DFT results

La2Ag3Ga in Imm2; r²SCAN; average Bader charge of La: 1.49 e; average Bader charge of Ag: -0.80 e; average Bader charge of Ga: -0.59 e
MgScZrS₄ in Imma; r²SCAN; N_3d(EF) of Sc in states/(eV·Sc atom): 0.61; N_4d(EF) of Zr in states/(eV·Zr atom): 1.44; N_3p(EF) of S in states/(eV·S atom): 0.071
CaZn₂Al in Cmcm; r²SCAN; imaginary part of the interband dielectric function at 0.5 eV: 34; imaginary part of the interband dielectric function at 0.75 eV: 28; imaginary part of the interband dielectric function at 1 eV: 24; imaginary part of the interband dielectric function at 1.25 eV: 32; imaginary part of the interband dielectric function at 1.5 eV: 38; imaginary part of the interband dielectric function at 2 eV: 22
InGaZnO4 in P2/m, Al on Ga's site next to Li on Zn's site, an ordered alloy; r²SCAN; pairing energy (Al_{Ga}[0] + Li_{Zn}[0] → (Al_{Ga}-Li_{Zn})[0], energy released on pairing): 0.03 eV; pairing energy (Al_{Ga}[0] + Li_{Zn}[1−] → (Al_{Ga}-Li_{Zn})[1−], energy released on pairing): 0.03 eV
tetragonal TlInTe₂ in I4/mcm; r²SCAN+rVV10; mean phonon frequency ⟨ω⟩ for Tl atoms: 36 cm^-1; mean phonon frequency ⟨ω⟩ for In atoms: 113 cm^-1; mean phonon frequency ⟨ω⟩ for Te atoms: 92 cm^-1
VSb3(PO4)6 in P1; r²SCAN+U; specific heat at constant volume at 298 K: 0.546 J/(g K)
La2Pt4AgSi3 in P-4m2; r²SCAN; ΔEf: -1.0 eV/atom
ZnSiAs₂ in R3m, for T = 600 K; r²SCAN; ω at 50% κph accumulation (100 nm grains): 70 cm^-1; ω at 90% κph accumulation (100 nm grains): 146 cm^-1
Ba₂GeBi₂ in P2₁/c; r²SCAN+rVV10; normalized first moment of the occupied Bi 6s projected density of states about the VBM: -10.44 eV; 6p orbital population per Bi atom (occupied states): 4.3; normalized first moment of the occupied Bi 6p projected density of states about the VBM: -1.69 eV
Ba₂CdBr₆ in P2₁/c; r²SCAN+rVV10; E above hull: 10 meV atom⁻¹; cohesive energy: 3.67 eV/atom; mass density: 4.89 g/cm3
antiperovskite Co3SnC in Pm-3m, (211) surface; r²SCAN; surface energy σ: 1.7 J/m²
SnPbTe₂ in P4/mmm, 1/1 superlattice; GGA-PBEsol; calculated bandgap energy: 0.0 eV
BaPd₂In₂Ga in P4/mmm; r²SCAN; real part of the dielectric function at 633 nm: -1.4; Im(ε) at 633 nm: 21
TiRuIrAl (331) in F4̄3m; r²SCAN (remark: may be polar); surface energy σ: 3.1 J/m²
LaY₂Pt₂AgIn₃ in Amm2; r²SCAN; calculated electronic band gap Eg with SOC included: 0.00 eV
La₂O₃ (0001) [P3̄m1] on CuInSe₂ (101) [I4̄2d]; r²SCAN+rVV10; work of separation: 0.981 J/m²; shortest interatomic distance across the interface: 2.04 Å; interface dipole potential step ΔV: -1.29 eV
Ga₂SiS in I4̄2d; r²SCANh; net spin moment: 0.0 μ_B/atom
h-BN in P6₃/mmc, conduction electrons; HSE06+SOC; thermopower at 300 K for a doping level of 1e+18 cm⁻³: -602 uV/K; thermopower at 300 K for a doping level of 1e+19 cm⁻³: -405 uV/K; thermopower at 300 K for a doping level of 1e+20 cm⁻³: -213 uV/K; thermopower at 300 K for a doping level of 1e+21 cm⁻³: -66 uV/K
Pb₂CdS₃ in I4/mmm; DFT-LDA; arithmetic mean of the Voigt and Reuss shear moduli: 30.18 GPa; Young's modulus E in the Hill approximation: 78.21 GPa; elastic tensor component C11: 101.9 GPa; elastic tensor component C12: 58.17 GPa; elastic tensor component C13: 26.85 GPa; elastic tensor component C33: 148.2 GPa
Mg₂Al₂S₃Te₂ in P3̄m1, at 4.5 gigapascals; r²SCAN+D3(BJ); lowest zone-center optical phonon frequency (negative if imaginary): 40.63 cm^-1
Y₂MgNi₂ in P4/mbm; r²SCAN; bare conduction-electron plasma energy Ep: 3.51 eV; energy of the lowest plasmon mode: 12.49 eV; plasmonic figure of merit −ε′/ε″ at 633 nm: 0.49; fraction of incident sunlight absorbed by an opaque specimen: 35 %; fraction of daylight transmitted by a 10-nm-thick film: 27 %; width of the hyperbolic region: 0.00 eV
(NO₂)IrF₆ in Cmmm; r²SCAN+rVV10 shifted to the HSE06 gap; calculated onset energy in excess of the band gap Eg: 0.01 eV; direct absorption onset at α = 10 μm⁻¹: 3.24 eV; linear absorption coefficient (direct transitions, 589 nm): 1.6 per μm; ideal PCE at 0.5 μm absorber thickness (direct transitions only): 6.1 %
Ca₂N/Ge (111) contact; r²SCAN with HSE06 band edges (remark: this method failed its lab check); φBn: 0.57 eV; φBp: 0.09 eV
KBa2P in R3m; r²SCAN+rVV10; local magnetic moment on K: 0.05 Bohr magnetons
Hf₂Fe₅SiB₂ in P4/mbm; r²SCAN; ρλ product along the least favorable axis: 38.4 ×10⁻¹⁶ Ω m²; current spin polarisation P: 8 %
ScRuCuAl in Pmmm; r²SCAN; average Bader charge of Sc: 1.50 e; average Bader charge of Ru: -1.84 e; average Bader charge of Cu: -0.99 e; average Bader charge of Al: 1.33 e
beta-AlF₃ (001), outermost layer a half-occupied layer of F, subsurface F and Al; r²SCAN; surface energy σ: 1.0 J/m²
LaCo₂Ga₉ in P6/mmm; r²SCAN; reflectance at 450 nm: 54 %; reflectance at 550 nm: 62 %; reflectance at 633 nm: 62 %; reflectance at 650 nm: 62 %
BaAl₂Si₂ in I4/mmm; r²SCAN; imaginary part of the interband dielectric function at 0.5 eV: 30; imaginary part of the interband dielectric function at 0.75 eV: 12; imaginary part of the interband dielectric function at 1 eV: 7.0; imaginary part of the interband dielectric function at 1.25 eV: 6.5; imaginary part of the interband dielectric function at 1.5 eV: 12; imaginary part of the interband dielectric function at 2 eV: 20
O1-NiO₂ in P3̄m1, for T = 600 K; r²SCAN+U+rVV10; percentage ratio of third-order to harmonic forces under classical thermal sampling: 16; 100 × τ_4ph⁻¹/τ_total⁻¹ for heat-carrying modes: 7; off-diagonal contribution to lattice thermal conductivity in percent: 0.00
Ti₆RuRh in I4/mmm; GGA-PBEsol; mean atomic volume: 15 Å³/atom
Li₂TiTaIr₂Ga₂ in P4̄m2; r²SCAN; imaginary part of the interband dielectric function at 0.5 eV: 10; imaginary part of the interband dielectric function at 0.75 eV: 3.0; imaginary part of the interband dielectric function at 1 eV: 0.92; imaginary part of the interband dielectric function at 1.25 eV: 0.69; imaginary part of the interband dielectric function at 1.5 eV: 1.5; imaginary part of the interband dielectric function at 2 eV: 15